Mg3Si4O10(OH)2 [P-1]
functional: DFT-HSE06
high-frequency dielectric constant: 2.46
index of refraction (n): 1.57
double refraction: 0.043
below-gap reflectance: 0.049
high-frequency polarizability α_∞: 17.3 Å³ per formula unit
measured: refractive index = 1.57 (talc, at 589 nm, single value), size of the birefringence = 0.05 (talc, approximate value)

W2MoTe2Se4 [P-6m2]
functional: r2SCAN and r2SCAN+rVV10
high-frequency dielectric constant: 12.7
ε_0 − ε_∞: 0.49
index of refraction (n): 3.56
double refraction: 1.549
below-gap reflectance: 0.315
high-frequency polarizability α_∞: 39.1 Å³ per formula unit

MgTi2O2(PO4)2 [P21/c]
functional: DFT-r2SCAN
high-frequency dielectric constant: 3.59
ε_0 − ε_∞: 7.30
index of refraction (n): 1.90
double refraction: 0.156
below-gap reflectance: 0.096
high-frequency polarizability α_∞: 19.2 Å³ per formula unit

minyulite (KAl2(PO4)2(OH)·4H2O)
functional: DFT-HSE06
high-frequency dielectric constant: 2.38
index of refraction (n): 1.54
double refraction: 0.010
below-gap reflectance: 0.046
high-frequency polarizability α_∞: 18.6 Å³ per formula unit
measured: refractive index = 1.531 (minyulite, at 589 nm, least principal value)

half-Heusler ErAuSn [F-43m]
functional: DFT-r2SCAN
high-frequency dielectric constant: 19.3
ε_0 − ε_∞: 0.96
index of refraction (n): 4.40
double refraction: 0.000
below-gap reflectance: 0.396
high-frequency polarizability α_∞: 15.0 Å³ per formula unit

yttrium iron fluoride (YFeF6) [Fm-3m]
functional: DFT-HSE06
high-frequency dielectric constant: 2.04
index of refraction (n): 1.43
double refraction: 0.000
below-gap reflectance: 0.031
high-frequency polarizability α_∞: 8.54 Å³ per formula unit

MgZnSnF6 [P312]
functional: DFT-HSE06
high-frequency dielectric constant: 2.54
index of refraction (n): 1.59
double refraction: 0.012
below-gap reflectance: 0.052
high-frequency polarizability α_∞: 10.0 Å³ per formula unit

silver gallium molybdenum oxide (AgGaMo2O8) [P-3m1]
functional: DFT-HSE06
high-frequency dielectric constant: 3.44
index of refraction (n): 1.85
double refraction: 0.107
below-gap reflectance: 0.090
high-frequency polarizability α_∞: 18.8 Å³ per formula unit

Nd(HF)(BF4)2F [P21/m]
functional: DFT-HSE06
high-frequency dielectric constant: 1.95
index of refraction (n): 1.39
double refraction: 0.007
below-gap reflectance: 0.027
high-frequency polarizability α_∞: 9.64 Å³ per formula unit

strontium calcium telluride (Sr2CaTe3) [Immm]
functional: r2SCAN and r2SCAN+rVV10
high-frequency dielectric constant: 5.55
ε_0 − ε_∞: 5.26
index of refraction (n): 2.36
double refraction: 0.001
below-gap reflectance: 0.163
high-frequency polarizability α_∞: 30.5 Å³ per formula unit

silver rhodium fluoride (Ag3RhF6) [C2/m]
functional: DFT-r2SCAN
high-frequency dielectric constant: 3.77
ε_0 − ε_∞: 5.03
index of refraction (n): 1.94
double refraction: 0.102
below-gap reflectance: 0.103
high-frequency polarizability α_∞: 15.8 Å³ per formula unit

CuZn2F6 [P42/mnm]
functional: r2SCAN and HSE06
high-frequency dielectric constant: 2.38
ε_0 − ε_∞: 4.81
index of refraction (n): 1.54
double refraction: 0.012
below-gap reflectance: 0.046
high-frequency polarizability α_∞: 7.70 Å³ per formula unit